{"compound": "ordered Cs0.5K0.5Br", "space_group": "R-3m, No. 166", "method": "DFT (LDA)", "unit cell volume (hexagonal axes, 12 atoms) [Å³]": 449.9}
{"compound": "B1 Zr1", "space_group": "R-3m, No. 166", "method": "r2SCAN+D4", "unit cell volume (hexagonal axes, 12 atoms) [Å³]": 166.0}
{"compound": "Pt3 Si1 Y2", "space_group": "P21/c, No. 14", "method": "DFT (r2SCAN)", "unit cell volume [Å³]": 461.8, "number of formula units Z": 4}
{"compound": "I1 O3 Rb1", "space_group": "Cc, No. 9", "method": "DFT (r2SCAN)", "unit cell volume [Å³]": 399.0, "number of formula units Z": 4}
{"compound": "SrCaPt2Ge6", "space_group": "Amm2", "method": "hybrid DFT (HSE06)", "unit cell volume [Å³]": 403.9, "number of atoms in the cell": 20, "volume per atom [Å³]": 20.19}
{"compound": "Al1 In3 P4", "space_group": "P-43m, No. 215", "method": "PET-OMat-S (machine-learned potential)", "unit cell volume [Å³]": 198.8, "number of formula units Z": 1}
{"compound": "Al1 As1 Se1 Sn1", "space_group": "P4/mmm, No. 123", "method": "DFT (r2SCAN)", "unit cell volume [Å³]": 89.75, "number of formula units Z": 1}
{"compound": "Al4 Bi1 Sb3", "space_group": "Cm, No. 8", "method": "PET-OMat-S (machine-learned potential)", "unit cell volume [Å³]": 993.9, "number of formula units Z": 4, "volume per atom [Å³]": 31.06}
{"compound": "Al1 In2 N4 Sc1", "space_group": "Fmmm, No. 69", "method": "r2SCAN+D3(BJ)-ATM", "unit cell volume [Å³]": 718.3, "number of atoms in the cell": 64}
{"compound": "Au1 K1 S1", "space_group": "I4/mmm, No. 139", "method": "r2SCAN+rVV10", "unit cell volume (24 atoms) [Å³]": 736.1}
{"compound": "As2 Ni2 Sr1", "space_group": "P-3m1, No. 164", "method": "AM05", "unit cell volume (Z = 1) [Å³]": 94.14, "volume per atom [Å³]": 18.83}
{"compound": "C2H4N2Se2", "space_group": "P21/c, No. 14", "method": "r2SCAN+D3(BJ)", "unit cell volume (Z = 2) [Å³]": 269.1, "volume per atom [Å³]": 13.46}